First-principles data

r2SCAN predicts that orthorhombic WNbRbO₆ in No. 46 has an energy of formation of -2.6 eV per atom. r2SCAN gives LaZnSn in P-6m2 an energy of formation of -0.7 eV per atom. r2SCAN predicts that hexagonal GaZn₂LuO₅ in No. 194 has an energy of formation of -2.4 eV per atom. r2SCAN gives MgTi2CN2 in Immm an energy of formation of -1.3 eV per atom. r2SCAN predicts that monoclinic PbSnSTe in No. 6 (4/4 SL) (remark: doubtful: it includes the strain energy of another functional's geometry) has an energy of formation of -0.4 eV per atom. PW91 gives trigonal AlScCu₂O₄ in No. 164 (1/1 SL) (remark: doubtful: it includes the strain energy of another functional's geometry) an energy of formation of -2.2 eV per atom. PBEsol gives trigonal Ga₃Ni₂ in No. 164 an energy of formation of -0.5 eV per atom. PET-OMat-S (machine-learned potential) gives rhombohedral InSc₃Y₃N₇ in No. 160 an energy of formation of -1.5 eV per atom. r2SCAN gives orthorhombic HgNa₂F₄ in No. 55 an energy of formation of -2.4 eV per atom. r2SCAN predicts that orthorhombic AsF₃ in No. 33 has an energy of formation of -2.3 eV per atom. PBE predicts that tetragonal Gd₂EuO₄Br in No. 123 has an energy of formation of -3.0 eV per atom. r2SCAN+rVV10 predicts that orthorhombic TiLi₂S₃ in No. 70 has an energy of formation of -1.6 eV per atom. r2SCAN gives cubic Hg₂PtTh in No. 216 an energy of formation of -0.5 eV per atom. r2SCAN gives hexagonal ordered W₀.₅Mo₀.₅N in No. 187 an energy of formation of -0.3 eV per atom. PBEsol gives hexagonal Al₂AgTi in No. 187 an energy of formation of -0.2 eV per atom. r2SCAN+rVV10 predicts that tetragonal TiZrGa₂Se₂ in No. 99 has an energy of formation of -1.0 eV per atom. r2SCAN+rVV10 predicts that double perovskite WCdSr₂O₆ in No. 14 has an energy of formation of -2.7 eV per atom. vdW-DF3-opt2 predicts that Zr2Pd2InSb in I-42d has an energy of formation of -0.7 eV per atom. r2SCAN+D3(BJ) gives tetragonal PbSrF₄ in No. 129 an energy of formation of -3.3 eV per atom. PET-OMAD-S (machine-learned potential) gives TiTaW2 in P4/mmm an energy of formation of 0.0 eV per atom. PBEsol predicts that trigonal Sn₃CuAg in No. 156 has an energy of formation of 0.1 eV per atom. r2SCAN+rVV10 predicts that tetragonal ZnLi₂O₂ in No. 137 has an energy of formation of -1.8 eV per atom. r2SCAN+rVV10 gives cubic AlCoSi in No. 216 an energy of formation of -0.3 eV per atom. r2SCAN+rVV10 gives monoclinic Tl₂Se₃Cl₂ in No. 5 an energy of formation of -0.7 eV per atom.